Simulation summary

| compound | symmetry | system | theory | remark | result |
|---|---|---|---|---|---|
| rock-salt SrS | Fm-3m | Cl on S's site | r²SCAN+rVV10 with HSE06 band edges | - | ε(0/+) − E_v 3.39 eV; E_c − ε(0/+) 0.05 eV |
| tetragonal Mn4TiV5(110) surface | P4/mmm, no. 123 | t_film = 8.1 Å | PET-OMat-S (machine-learned potential) | - | surface energy γ 2.63 J/m^2 |
| BaEr2S4 | Pnma | - | r²SCAN | - | energy spacing of the two uppermost valence bands 0.00 eV |
| orthorhombic Sc2TeY(041) surface | Cmcm, no. 63 | - | r²SCAN+rVV10 | - | E_vac − E_F 3.57 eV |
| tetragonal Ba3O6Sc2 | I4/mmm, no. 139 | neutral missing Ba atom, Wyckoff position 4e at (0, 0, 0.18), Ba-rich limit | r²SCAN | - | unrelaxed formation energy E_f 9.40 eV |
| tetragonal AgHg2InTe4(001) surface | I-42m, no. 121 | a half layer of Hg termination above 2 Te | r²SCAN+rVV10 | - | surface energy γ 0.23 J/m^2 |
| TlSnSbBr6 | P312 | -3.6% biaxial strain in the (0001) plane | HSE | - | calculated bandgap 2.60 eV |
| Pm-3m HoRh(110) on I41/amd Mg2NF(101) | - | - | r²SCAN+rVV10 with HSE06 band edges | this method failed a lab check: a barrier's change between two metals on one substrate; 4f levels left out | electron barrier height 1.76 eV; hole barrier height 1.91 eV |
| monoclinic Au2Ni4Si7(001) surface | C2/m, no. 12 | a half layer of Si termination above Au | r²SCAN | - | mean tensile surface stress (τ_11 + τ_22)/2 0.5 N/m |
| hexagonal Ba3MgO9Ru2 | P63/mmc, no. 194 | at 600 kelvin | r²SCAN | - | median free path ℓ of the phonons that carry heat 12 nm; median v_g (heat carriers) 2.6 km s⁻¹; median τ_ph (heat carriers) 4.0 ps |
| monoclinic Ba2F8Mo | C2/m, no. 12 | - | r²SCAN+U shifted to the HSE06 gap | - | calculated absorption onset relative to the band gap 2.62 eV; direct absorption onset at α = 10 μm⁻¹ 5.61 eV; direct contribution to the absorption coefficient at 589 nm 0.00 per μm; limiting efficiency of a 0.5-micrometre-thick solar cell based on the direct absorption spectrum 0.3 % |
| Sc4Ga3Sn | Imm2 | - | r²SCAN | - | 11 component of the elastic stiffness tensor in Voigt notation 129 GPa; 12 component of the elastic stiffness tensor in Voigt notation 59.2 GPa; 13 component of the elastic stiffness tensor in Voigt notation 43.0 GPa; 22 component of the elastic stiffness tensor in Voigt notation 137 GPa; 23 component of the elastic stiffness tensor in Voigt notation 42.5 GPa; 33 component of the elastic stiffness tensor in Voigt notation 177 GPa |
| monoclinic Cs4H6Zn | Cm, no. 8 | - | r²SCAN+rVV10 | - | mean atoms-in-molecules (AIM) basin volume for Cs 40.3 Å^3; mean atoms-in-molecules (AIM) basin volume for Zn 16.6 Å^3; mean atoms-in-molecules (AIM) basin volume for H 16.5 Å^3 |
| a-(TiO2)0.844(Al2O3)0.156 | - | - | r²SCAN | a learned potential made the glass | ε_s 26.034 |
| monoclinic FeNpO6Sr2 | P21/c, no. 14 | - | HSE | - | calculated direct band gap 2.29 eV |
| cubic AgCuF6K2 | Fm-3m, no. 225 | - | r²SCAN+U | - | max. NQR freq. (Cu) 0.096 MHz; EFG tensor eigenvalue V_zz for F 13.4 ×10²¹ V/m²; asymmetry parameter of the electric field gradient at F 0.00 |